We ran SevenNet-0 (machine-learned potential) on trigonal Hf6CN2 (P-31m) and found that its cell volume V is 142.5 Å³ and its number of formula units Z is 1. When tetragonal Ga8In2Zn (P4/mmm) is calculated with r²SCAN, the cell volume V is 219.2 Å³, the number of atoms in the cell is 11 and the volume per atom is 19.93 Å³. We ran HSE06+D3 on InGaTeO6 (P42nm) and found that its cell volume V is 199.6 Å³, its number of atoms in the cell is 18 and its volume per atom is 11.09 Å³. When tetragonal NbWV6 (P4/mmm) is calculated with r²SCAN, the cell volume V (8 atoms) is 113.8 Å³ and the volume per atom is 14.22 Å³.